Computed values

Cu2O (space group Pn-3m, #224), +1% uniaxial strain along [001] / PET-OMat-S (machine-learned potential) (remark: without LO-TO splitting) / highest phonon wavenumber at q = 0 (without LO–TO splitting): 622 cm-1; vs experiment: unstrained Cu2O (Pn-3m): highest zone-centre phonon = 79 meV (Γ4- (Γ15-) mode)
B2 AlCo (space group Pm-3m, #221) / DFT-PBEsol (remark: without LO-TO splitting) / highest phonon wavenumber at q = 0 (without LO–TO splitting): 342 cm-1